First-principles data

1. orthorhombic La₂AlSi₂ (lanthanum aluminum silicide) (Pbam, No. 55): DFT-r2SCAN imaginary part of the dielectric constant due to interband transitions at 0.5 eV 44, imaginary part of the dielectric constant due to interband transitions at 0.75 eV 35, imaginary part of the dielectric constant due to interband transitions at 1 eV 28, imaginary part of the dielectric constant due to interband transitions at 1.25 eV 29, imaginary part of the dielectric constant due to interband transitions at 1.5 eV 27, imaginary part of the dielectric constant due to interband transitions at 2 eV 25
2. orthorhombic Hf-Ru-Ir compound Hf₂RuIr (Cmcm, No. 63): DFT-r2SCAN (remark: metallic, and in good metals electrons carry most of the heat) ratio of bulk modulus to shear modulus 3.07, compressional wave velocity 4.39 km s⁻¹, transverse elastic wave velocity vt 2.09 km s⁻¹, vm 2.35 km s⁻¹, Debye temp. 270 K, amorphous limit of the lattice thermal conductivity 0.71 W/mK
3. cubic SiC₂N₄ (Pn3̄m, No. 224), beryllium substituting for carbon, 1 out of 16: DFT-r2SCAN net magnetic moment of the simulation cell (spin only) 2 μB, maximum local spin moment 0.546 μB
4. tetragonal Ti-Mn-Ir compound TiMnIr₆ (P4/mmm, No. 123): r²SCAN + SOC magnetocrystalline anisotropy energy per unit volume -6.05 MJ/m³, magnetic anisotropy energy (MAE) -4.3 meV per magnetic atom
5. triclinic Rb₂(O₂)F₆ (P1, No. 1): DFT-r2SCAN shortest O–O distance 1.16 Å, shortest F–F distance 1.63 Å, minimum oxygen–fluorine bond distance d_min 1.68 Å, minimum rubidium–fluorine bond distance d_min 2.79 Å
6. Sc2PtZn2 (Cmmm): DFT-r2SCAN atomic volume 17 Å³ per atom
7. tetragonal YRuIrP₂ (yttrium ruthenium iridium phosphide) (I4̄m2, No. 119): DFT-r2SCAN intensity reflection coefficient at 450 nm 43 %, intensity reflection coefficient at 550 nm 48 %, intensity reflection coefficient at 633 nm 55 %, intensity reflection coefficient at 650 nm 55 %
8. sulvanite (Cu₃VS₄): DFT-r2SCAN lattice thermal conductivity along the a axis at 300 K from the Boltzmann transport equation with r2SCAN 8.70 W/mK, κL along b at 300 K (r2SCAN, phonon BTE) 8.70 W/mK, κL along c at 300 K (r2SCAN-BTE) 8.70 W/mK, mean free path above which phonons carry half of the heat at 300 K (Boltzmann transport, r²SCAN) 117.2 nm, isotope-pure κph at T = 300 K, averaged over directions (BTE, r2SCAN) 8.78 W/mK, proportion of heat-carrying phonon scattering due to four-phonon interactions in an r2SCAN BTE calculation at 300 K 11.1 %
9. Mg31ZnO32 (Pm-3m): DFT-r2SCAN phonon cut-off frequency ν_max 715 cm^-1, highest long-wavelength LO phonon frequency ωLO 715 cm^-1, first moment of the normalized phonon density of states 398 cm^-1, ΘD from the first moment of the phonon DOS 763 K, maximum phonon gap width Δω_max 0 cm^-1, zero-point vibrational energy 73.9 meV atom⁻¹
10. ZrPt3Al2 (P63/mmc): DFT-r2SCAN formation energy from the elements -1.2 eV atom⁻¹
11. cubic La-Ni-Cu compound LaNi₄Cu (F4̄3m, No. 216): DFT-r2SCAN electronic density of states near the Fermi level (within about 0.4 eV) 0.968 states/eV per atom
12. tetragonal La-Mg-In compound LaMgIn₅ (P4/mmm, No. 123): DFT-r2SCAN modulus of the magnesium nuclear quadrupole coupling e²Qq/h 1.82 MHz, maximum magnesium nuclear quadrupole resonance (NQR) frequency 0.545 MHz
13. CaAl2Si2-type BaMg₂As₂ (P3̄m1, No. 164), native barium interstitial, at the chemical potential limit most favorable to the defect: r²SCAN+rVV10 with HSE06 band edges (remark: further charges may be stable) formation energy E_f of the defect with charge +2 for a Fermi level at the top of the valence band 0.31 eV, formation energy E_f of the defect with charge +1 for a Fermi level at the top of the valence band 1.88 eV, formation energy E_f of the defect with charge 0 for a Fermi level at the top of the valence band 3.52 eV
14. amorphous ZrO2, electrons trapped by the film itself, mean over sites: DFT-r2SCAN (remark: the same calculation in HSE06 failed its lab check; a learned potential made the glass) ε(0/−) − Ev 3.77 eV, ε(−/2−) − Ev 3.96 eV, ε(0/2−) − Ev 3.86 eV
15. NF3 (R3c): rev-vdW-DF2 formation energy from the elements -0.5 eV atom⁻¹
16. tetragonal CsGe₂Ta₈Te₈ (P422, No. 89): r²SCAN+rVV10 calculated density 8.68 g/cm^3, decomposition energy (negative if stable) 6 meV atom⁻¹, cohesive energy per atom 5.54 eV atom⁻¹, Fermi-level density of states 0.14 per eV per atom
17. tetragonal Ti-Pd-Zn compound Ti₂PdZn (I4/mmm, No. 139): DFT-PBEsol atomic volume 15 Å³ per atom
18. Ba2Sn7 (R-3m): DFT-r2SCAN unscreened plasma frequency 3.42 eV, rms Fermi velocity ⟨v_F²⟩^(1/2) 5.23 ×10⁵ m/s, electrical resistivity times electron MFP 24.6 ×10⁻¹⁶ Ω m², min. plasma freq. 3.02 eV, max. plasma freq. 4.11 eV, best-axis ρλ 18.9 ×10⁻¹⁶ Ω m²
19. orthorhombic KTlBiF₆ (potassium thallium bismuth fluoride) (Cmmm, No. 65): DFT-r2SCAN atomic volume 16 Å³ per atom
20. tetragonal Cu-Zn compound Cu₂Zn (I4₁/amd, No. 141): DFT-r2SCAN optical absorption per unit volume of a small spherical particle in water between 400 and 700 nm 27 μm²/μm³, optical absorption per unit volume of a small spherical particle in water between 700 and 1350 nm 0.70 μm²/μm³
21. tetragonal Ca₄AsPO (I4mm, No. 107), hydrogen at an interstitial site, at the chemical potential limit most favorable to the defect: r²SCAN with HSE06 band edges formation energy E_f of the defect with charge +1 for a Fermi level at the top of the valence band 0.22 eV, formation energy E_f of the defect with charge -1 for a Fermi level at the top of the valence band 2.47 eV
22. rhombohedral Ca-Y-Rh compound CaY₃Rh₈ (R3m, No. 160): DFT-r2SCAN real part of the dielectric function at 633 nm -16, imaginary part of the dielectric function at 633 nm 22
23. SrLa2Hg3 (P4/mmm), +4.5% shear strain between [100] and [001]: DFT-PBEsol electronic density of states near the Fermi level (within about 0.2 eV) 0.998 states/eV per atom, strain energy 4.576 meV atom⁻¹, stress in shear 1.111 GPa
24. orthorhombic Ba₂PdH₄ (barium palladium hydride) (Pnma, No. 62): DFT-HSE06 calculated direct gap Eg^dir 2.46 eV, calculated Eg^SOC 2.33 eV
25. tetragonal Pt-Ni-Cu compound Pt₄NiCu₃ (P4/mmm, No. 123), uniaxial strain ε = +3% along [100]: PET-OMat-S (machine-learned potential) atomic volume 14 Å³ per atom
26. orthorhombic Hf₃NbC₂N₂ (Cmmm, No. 65): DFT-PBEsol lowest zone-center optical phonon frequency (negative if imaginary) 87.91 cm^-1
27. tetragonal Zr-Fe-Ga compound Zr₄FeGa (P4/mcc, No. 124): DFT-r2SCAN volume scaling exponent of the magnetic moment 1.38, bulk modulus B 110 GPa
28. β-HgS (F-43m), S on Hg's site, in the growth that favours it most: r²SCAN+rVV10 with HSE06 band edges (remark: further charges may be stable) formation energy E_f of the defect with charge +2 for a Fermi level at the top of the valence band 0.79 eV, formation energy E_f of the defect with charge +1 for a Fermi level at the top of the valence band 0.93 eV, formation energy E_f of the defect with charge 0 for a Fermi level at the top of the valence band 1.22 eV
29. tetragonal La₂NiPtC (lanthanum nickel platinum carbide) (P4/mmm, No. 123): DFT-r2SCAN electronic density of states N(EF) with SO coupling 0.46 per eV per atom, E_coh with spin-orbit coupling 5.61 eV atom⁻¹
30. monoclinic La₂S₃ (lanthanum sulfide) (C2/c, No. 15): DFT-PBEsol (remark: without LO-TO splitting) maximum zone-center phonon frequency (no LO-TO splitting) 288 cm^-1
31. rhombohedral NaBiS₂ (sodium bismuth sulfide) (R3̄m, No. 166): r²SCAN, of the electrons alone, at long wavelengths optical birefringence 0.742, refractive index n 2.760
32. monoclinic RbSiHSe₃ (C2/m, No. 12): r²SCAN+rVV10 me* at 8° from a 0.32 mₑ, me*[010] 0.49 mₑ, electron mass 8° off the ab-plane normal 1.9 mₑ